DFT results

Task: estimate the r²SCAN with the coupling to phonons result for Al3Ni2La [Cmcm].
Answer: linear specific heat coefficient γel (r2SCAN, incl. any SOC correction) 7.47 mJ/(mol K²)